YAuAs2 in P4/nmm by r2SCAN+rVV10 → cell volume V 161.1 Å³, number of formula units Z 2
triclinic CuMn2As2O8 in P-1 by DFT-PBEsol → cell volume V (Z = 1) 162.2 Å³, volume per atom 12.48 Å³